Computed values

[PET-OMAD-S+D3(BJ) (machine-learned potential)] Sn5S3Se7 (Cm): unit cell volume = 683.0 Å³, number of formula units Z = 2